First-principles data

Crystal, Symmetry, Case, Theory, Average volume per atom [A^3/atom]
Mn4Pt3Al4, P4/mmm, -, DFT (r2SCAN), 15.1
YSc3S6, P21/m, -, DFT (r2SCAN), 20.4
lanarkite-type Pb2O(SeO4), -, -, DFT (r2SCAN), 16.6
Sc4AsTeSe2, P2/m, -, DFT (r2SCAN), 21.7
FrF3, P212121, -, DFT (r2SCAN), 22.7
Ga4AlInAs2Sb4, C2, -, PET-OMAD-S (machine-learned potential), 27.5
Sr3Y2UP6, C2/m, -, r²SCAN+rVV10, 25.2
LaPtSi, I41md, -, HSE12, 22.1
Ca2TcSiO6, P21/c, -, hybrid DFT (HSE06), 10.3
Al3NPAs, Imm2, at 5 gigapascals, DFT (r2SCAN), 16.3
PbHg4S4Se, R3m, -, PBEsol+D3(BJ), 27.3
Mg4Pt3AuGa2, C2, +3% biaxial strain in the (001) plane, hybrid DFT (HSE06), 18.4